compound & space group & system & method & remark & result \\
\hline
triclinic Zn₃Sb₂(NH₃)₁₂S₈·2NH₃ & P1̄, #2 & - & r2SCAN+rVV10 & - & Vzz at the Sb nucleus 8.97 ×10²¹ V/m²; (Vxx − Vyy)/Vzz at the Sb site 0.52; magnitude of e²qQ/h at the Sb site 118 MHz; position of the highest-frequency peak in the antimony NQR spectrum 33.7 MHz \\
Ni3V2O8 & Cmce & - & r2SCAN+U & - & rms displacement of Ni along the a axis at 298 K 0.065 Å; Ni rms displacement from equilibrium along b, ⟨u_b²⟩^(1/2), at 298 K 0.070 Å; u_rms of Ni along c at 298 K 0.067 Å; rms displacement of V along the a axis at 298 K 0.063 Å; V rms displacement from equilibrium along b, ⟨u_b²⟩^(1/2), at 298 K 0.058 Å; u_rms of V along c at 298 K 0.059 Å \\
tetragonal Ti₂MoSb & P4/mmm, #123 & - & r²SCAN & - & in-plane ρ0 × λ (⊥ c) 15.18 10⁻¹⁶ Ω m²; ρ × λ parallel to the c axis 9.229 10⁻¹⁶ Ω m² \\
monoclinic ordered Na₁.₅Li₀.₅NpO₃ & C2/m, #12 & - & r2SCAN+U & - & magnetic moment per atom 0.50 μB/atom \\
Ba2CdWO6 & I4/m & - & LDA & doubtful & hole conductivity effective mass (directional harmonic mean) 0.802 m0 \\
Cr(110)/1L-SnS & - & - & r2SCAN+rVV10 & the sheet didn't stay whole & unrelaxed work of adhesion 4.41 J m-2; contact work function 4.98 eV; sheet-induced vacuum level shift -0.535 eV \\
triclinic SbPS₄ & P1̄, #2 & - & r²SCAN & - & electronic part of the relative permittivity at the r²SCAN level 5.71 \\
monoclinic CuV₂O₆ & C2/c, #15 & - & r²SCAN & - & mean atomic volume 13.0 Å3/atom \\
perovskite NdCrO₃ & - & at 600 K & r2SCAN+U & - & wavenumber below which modes carry 50% of the heat in a polycrystal with 100 nm grains 73 cm⁻¹; wavenumber below which modes carry 90% of the heat in a polycrystal with 100 nm grains 303 cm⁻¹ \\
γ-MnO(OH) & - & - & r2SCAN+U & - & electron effective mass 2.40 m0 \\
monoclinic Cs₂PuBr₄Cl₂ & C2/m, #12 & - & r2SCAN+U & - & formation energy -2.01 eV atom⁻¹ \\
BaAg4Zn2 & I4/mmm & - & r²SCAN & - & ε2 at 0.5 eV excluding the intraband (Drude) term 99; ε2 at 0.75 eV excluding the intraband (Drude) term 52; ε2 at 1 eV excluding the intraband (Drude) term 31; ε2 at 1.25 eV excluding the intraband (Drude) term 25; ε2 at 1.5 eV excluding the intraband (Drude) term 24; ε2 at 2 eV excluding the intraband (Drude) term 21 \\